RuCo (Pm3̄m) was studied in r2SCAN meta-GGA (remark: doubtful), where its unit cell volume (Z = 1) equals 26.35 Å³.

Within r²SCAN+rVV10, Ga₂SiTe (I4̄2d) is found to have a conventional cell volume (16 atoms) of 408.5 Å³ and a volume per atom of 25.53 Å³.

BiMnRhSe₄ (Imma) was studied in r²SCAN+rVV10, where its unit cell volume (28 atoms) equals 675.9 Å³.

HfWN2 (P-6m2) was studied in DFT (PBE), where its volume of the unit cell equals 43.80 Å³ and its number of formula units Z equals 1.